Computed values

- Ag2Ga2Te3Se (C2, no. 5), F on the Te site (FTe), site 2a: 0 0.71 0: r2SCAN+rVV10 with HSE06 band edges zero-phonon line energy E_ZPL for capture of an electron by the defect with charge 0 0.85 eV, structural relaxation energy after a defect of charge 0 captures an electron 0.93 eV, mean phonon energy ħω for electron capture at q = 0 18 meV, lower limit on the Huang–Rhys factor for electron capture by a center of charge 0 51.8, classical electron capture barrier ΔE_b (initial charge 0) 0.00 eV
- Ti4SnPN2 (P-6m2, no. 187): r²SCAN plasma frequency 3.82 eV, √⟨v_F²⟩ 3.71 ×10⁵ m/s, ρ·λ 14.9 ×10⁻¹⁶ Ω m², lowest plasma frequency ω_p 2.31 eV, max. plasma freq. 4.38 eV, electrical resistivity times electron mean free path (ρ·λ) for transport along the best axis 11.6 ×10⁻¹⁶ Ω m²
- AlxGa1−xSb (x = 0.6875)/GaSb heterojunction, (001) orientation, at the in-plane lattice constant of GaSb: HSE06 + spin-orbit coupling CBO (second layer − the first layer) -0.442 eV, VBO (first layer − the second layer) -0.304 eV, theoretical band gap E_g of the first layer 1.34 eV, theoretical band gap E_g of the second layer 0.589 eV
- NiCoCm2O6 (R-3): r2SCAN+U conduction-band effective mass 1.30 m0
- Ti3Fe3Al2 (R-3m, no. 166): r²SCAN modulus of rigidity 75 GPa, elastic modulus (E) 187 GPa
- antiferroelectric NaCN: r²SCAN second-order elastic constant C44 5.7 GPa, second-order elastic constant C55 16.3 GPa, second-order elastic constant C66 10.6 GPa
- Bi2NiMnO6 (R3, no. 146): r2SCAN+U shifted to the HSE06 gap static refractive index n(0) 2.63, electronic dielectric constant 6.90, n(589 nm) 2.84, double refraction at long wavelengths 0.055, birefringence at a wavelength of 589 nm 0.076, direct-transition absorption onset at α = 1 × 10⁴ cm⁻¹ 2.64 eV
- β-(AlxGa1−x)2O3 (x = 0.25)/β-(AlxGa1−x)2O3 (x = 0.75) heterojunction, (−201) orientation, at the in-plane lattice constant of β-AlGaO3: a dielectric-dependent hybrid + spin-orbit coupling (remark: this method failed a lab check: barrier for holes) VBO (first layer − the second layer) 0.361 eV
- Mg2InAl (P4/mmm, no. 123): r²SCAN bulk modulus 53 GPa
- Ag2PbOsCl8 (P2/m): r2SCAN+rVV10 electronic density of states at the Fermi level N(E_F) 0.24 per eV per atom
- Sr2Pd4ZnSn3 (P-4m2, no. 115): r²SCAN imaginary part of the interband dielectric function at 0.5 eV 79, imaginary part of the interband dielectric function at 0.75 eV 48, imaginary part of the interband dielectric function at 1 eV 29, imaginary part of the interband dielectric function at 1.25 eV 21, imaginary part of the interband dielectric function at 1.5 eV 16, imaginary part of the interband dielectric function at 2 eV 9.3
- LiCa2C3H (P4/mbm), holes: r2SCAN + spin-orbit coupling maximum power factor divided by relaxation time at 300 K with a Seebeck coefficient magnitude of at least 100 μV/K 3.5 ×10¹⁰ W/(m K² s), maximum power factor divided by relaxation time at 600 K with a Seebeck coefficient magnitude of at least 100 μV/K 9.9 ×10¹⁰ W/(m K² s)
- ScNiAl4 (Cmcm, no. 63): r²SCAN ρλ product along the least favorable axis 39.7 ×10⁻¹⁶ Ω m²
- CSe2 (R-3c), at 1 GPa: r2SCAN+D3(BJ) mean atomic volume 26.4 Å^3/atom
- monoclinic ScNbO4(110) on an orthorhombic MgSiN2(010) substrate, coincidence cell 2: r2SCAN+rVV10 work per unit area to separate the interface into two free surfaces 2.00 J m-2, minimum interfacial distance 1.69 Å, interface dipole potential -0.621 eV
- SrCuP2 (Cmcm, no. 63): r²SCAN Cu NQCC (absolute value) 6.39 MHz, highest nuclear quadrupole resonance frequency of copper 3.26 MHz
- zinc-blende BeSe (F-43m), Cu on Be's site, in the growth that favours it most: r2SCAN with HSE06 band edges (remark: further charges may be stable) formation energy in the 0 charge state with the Fermi level at the valence band maximum 0.28 eV, formation energy in the -1 charge state with the Fermi level at the valence band maximum 1.93 eV
- MgAgSb (I-4c2), Mg vacancy, in the growth that favours it most: r2SCAN with HSE06 band edges formation energy in the 0 charge state with the Fermi level at the valence band maximum 0.69 eV, formation energy in the -1 charge state with the Fermi level at the valence band maximum 0.70 eV, formation energy in the -2 charge state with the Fermi level at the valence band maximum 0.71 eV
- BaNiPdSb2 (I-4m2): r²SCAN spectral width of the hyperbolic regime 0.00 eV, mean imaginary dielectric constant ε₂ due to interband transitions at wavelengths of 800 to 2500 nm 16
- Sr4Ta2O9 (P63/m, no. 176): r²SCAN m_e* in the ab plane 1.1 m0, electron mass parallel to the c-axis 2.0 m0
- Mn3Si (P63/mmc, no. 194): r²SCAN energy gain of noncollinear order over the lowest collinear state 101.1 meV per magnetic atom, energy lowering due to spin noncollinearity with the structure frozen 105.8 meV per magnetic atom, energy gain of noncoplanar order over the lowest coplanar or collinear state 0.0 meV per magnetic atom, energy lowering from the trial's own spin structure to the most stable one found, whether collinear or non-collinear 101.1 meV per magnetic atom, angle between the closest noncollinear magnetic moments 120 °, resultant moment per magnetic site with spin orientations relaxed 0.00 μB
- Co21Ge2B6 (Fm-3m, no. 225): r²SCAN E_form -0.11 eV/atom
- WFeNiIr (I-4m2): r²SCAN imaginary part of the interband dielectric function at 0.5 eV 22, imaginary part of the interband dielectric function at 0.75 eV 49, imaginary part of the interband dielectric function at 1 eV 44, imaginary part of the interband dielectric function at 1.25 eV 36, imaginary part of the interband dielectric function at 1.5 eV 36, imaginary part of the interband dielectric function at 2 eV 35
- Fe4CoRh (C2/m, no. 12): r²SCAN second-order elastic constant C44 123 GPa, second-order elastic constant C55 103 GPa, second-order elastic constant C66 125 GPa, second-order elastic constant C15 -32.2 GPa, second-order elastic constant C25 -2.6 GPa, second-order elastic constant C35 30.5 GPa